| Formula | Symmetry | System | Theory | Remark | Result |
|---|---|---|---|---|---|
| Hf2N2Se | #194 | (0001) in-plane biaxial strain of +0.75% | LMBJ | - | calculated lowest direct band-gap energy E_dir 2.674 eV |
| TlDyS2 | #166 | - | HSE06 | 4f levels left out | calculated band gap 2.05 eV |
| ZrOTe | #129 | ultrathin sheet, thickness of 2 layers | r²SCAN+D3(BJ) | - | cleaving energy 0.43 J/m2 |
| TiV3O8 | Cc | - | r²SCAN+U and HSE06 | - | highest longitudinal-optic (LO) polar mode frequency 981 cm⁻¹ |
| C10H11N3O2S | Cc | - | r²SCAN+rVV10 shifted to the HSE06 gap | - | refractive index in the long-wavelength limit 1.77; high-frequency relative permittivity 3.14; refractive index at 589 nm 1.82; Δn (long-wavelength limit) 0.299; double refraction for 589 nm light 0.344; Abbe value 22 |
| Pd11Si4F4 | #4 | NSP calculation | r2SCAN | - | density 6.87 g/cm3; E_coh per atom 4.67 eV atom⁻¹; electronic density of states at the Fermi level N(EF) 0.323 per eV per atom |
| K3LuNb2O8 | #164 | - | r2SCAN | - | relative permittivity εr (electronic contribution, averaged over directions) 3.113; direction-averaged n(0) 1.764; Δn (ne − no) 0.031 |
| LiAuIn2Se4 | #121 | - | r²SCAN+rVV10 | - | first-neighbor distance r(Li–Se) 2.50 Å; first-neighbor distance r(Au–Se) 2.60 Å; first-neighbor distance r(In–Se) 2.60 Å |
| RbMg3CdSb3 | #25 | - | r²SCAN+rVV10 shifted to the HSE06 gap | - | calculated absorption onset relative to the band gap 0.38 eV; photon energy hν at the 10 per micron onset of direct absorption 2.37 eV; optical absorption coefficient for vertical transitions at a wavelength of 589 nm 3.4 per μm; limiting efficiency of a 0.5-micrometre-thick solar cell based on the direct absorption spectrum 23.5 % |
| Hf5Cd | #123 | - | r2SCAN | without LO-TO splitting | maximum zone-center phonon frequency (no LO-TO splitting) 143 cm⁻¹ |
| Ca2SnBr6 | #162 | absolute temperature 300 K | r²SCAN+rVV10 | - | lattice thermal conductivity along the a axis within a single 100 nm grain 1.0 W/m-K; b-axis lattice thermal conductivity of a single 100 nm grain 1.0 W/m-K; grain-interior phonon thermal conductivity parallel to c at 100 nm grain size 0.35 W/m-K |
| Ba2TeF2 | #139 | - | r²SCAN+rVV10 | - | volume per atom 26.4 A^3/atom |